At the r²SCAN+SOC level, CaNbB4 (space group P6/mmm) shows an atomic volume of 10 Å³/atom.

According to PBEsol+DMFT, Sn<sub>2</sub>VS<sub>6</sub> (space group No. 148) (with the lattice vectors of ZrSn<sub>2</sub>S<sub>6</sub>) has a largest screened d-shell local moment in the paramagnetic phase of 0.578 Bohr magnetons, a max. instantaneous d moment of 1.835 Bohr magnetons and a mass enhancement factor of 1.446.